Computed values

Crystal & Symmetry & Functional & Result \\
\hline
HgMgS$_2$ & #166 & DFT-HSE06 & unit-cell volume (hexagonal axes, 12 atoms) 292.6 Å³; volume per atom 24.38 Å³ \\
ZnCd$_3$Se$_3$Te & #156 & DFT-PBEsol & unit-cell volume 225.4 Å³; number of formula units Z 1; volume per atom 28.17 Å³ \\
MoTaC$_2$ & #166 & SevenNet-l3i5 (machine-learned potential) & unit-cell volume (hexagonal axes, 12 atoms) 130.7 Å³ \\
HgAs$_2$O$_6$ & #162 & r2SCAN+rVV10 & unit-cell volume 102.2 Å³; number of formula units Z 1; volume per atom 11.36 Å³ \\
Ga$_2$GeO$_5$ & #62 & DFT-r2SCAN & unit-cell volume 380.8 Å³; number of formula units Z 4 \\
anatase (TiO$_2$) & - & DFT-PBEsol & unit-cell volume (12 atoms) 136.6 Å³ \\
Cu$_5$Co & #123 & DFT-r2SCAN & unit-cell volume (Z = 1) 68.21 Å³; volume per atom 11.37 Å³ \\
RhTi$_2$Si$_2$ & #127 & MACE-MPA-0 (machine-learned potential) & unit-cell volume (10 atoms) 145.4 Å³ \\
Mn$_2$GdB$_6$ & #71 & DFT-r2SCAN & unit-cell volume (18 atoms) 165.6 Å³ \\
Sc$_2$Ge$_2$Te$_5$ & #164 & rev-vdW-DF2 & unit-cell volume 256.9 Å³; number of formula units Z 1 \\
Ti$_6$CN$_3$ & #11 & PET-OMat-S (machine-learned potential) & unit-cell volume (20 atoms) 225.2 Å³ \\
PbGeTe$_2$ & #160 & r2SCAN+rVV10 & unit-cell volume (hexagonal axes, 24 atoms) 731.8 Å³ \\
Bi$_2$PtSr & #63 & r2SCAN+rVV10 & unit-cell volume 469.0 Å³; number of formula units Z 4 \\
Ta5Nb2 & I4/mmm & PET-OMAD-S (machine-learned potential) & unit-cell volume (Z = 2) 246.8 Å³ \\
LuCaNH$_2$ & #187 & PBE+D3(BJ) & unit-cell volume (5 atoms) 99.26 Å³; volume per atom 19.85 Å³ \\
BeNa$_2$SiO$_4$ & #14 & DFT-r2SCAN & unit-cell volume (Z = 4) 343.4 Å³ \\
Bi$_2$CaTe$_4$ & #166 & r2SCAN+rVV10 & unit-cell volume (hexagonal axes) 723.2 Å³; number of atoms in the cell 21; volume per atom 34.44 Å³ \\
Ti$_2$MnMgO$_6$ & #146 & r2SCAN+U & unit-cell volume (hexagonal axes, Z = 3) 317.1 Å³ \\
KRbBr$_2$ & #225 & DFT (LDA) & unit-cell volume 476.4 Å³; number of atoms in the cell 16 \\
alpha-Sn$_4$Ir & - & DFT-r2SCAN & unit-cell volume 349.9 Å³; number of formula units Z 3 \\
mackinawite (FeS) & P4/nmm & rVV10 & unit-cell volume 65.52 Å³; number of formula units Z 2; volume per atom 16.38 Å³ \\
VIrBi$_2$Te$_6$ & #146 & r2SCAN+rVV10 & unit-cell volume (hexagonal axes, Z = 3) 911.1 Å³ \\
Sn$_3$Ga$_{16}$Zn$_5$Sb$_{24}$ & #3 & DFT-r2SCAN & unit-cell volume (Z = 1) 1409 Å³ \\
RhAlTe$_4$ & #10 & r2SCAN+D4 & unit-cell volume (Z = 1) 151.7 Å³ \\